Fe3CrSn2(PO4)6 (space group No. 146) | r2SCAN+U | electron mass m* in the basal (ab) plane 33 m_0
cesium cobalt sulfide (Cs2CoS2) (space group No. 72) | r2SCAN+rVV10 | c-axis electron effective mass 1.9 m_0 | electron effective mass along b 14 m_0 | effective mass of electrons along the crystallographic a axis 14 m_0
Ca4Mg3FeSi8O24 (space group No. 1) | r2SCAN+U | electron effective mass m_e* at 8° from a 8.0 m_0 | effective mass of electrons (8° from the normal to the a–c plane) 14 m_0
zinc niobium fluoride (ZnNbF6) (space group No. 2) | r2SCAN meta-GGA | electron m* at 5° relative to [110] 5.3 m_0 | electron m* at 9° relative to [1−10] 9.5 m_0 | electron mass 11° off the ab-plane normal 12 m_0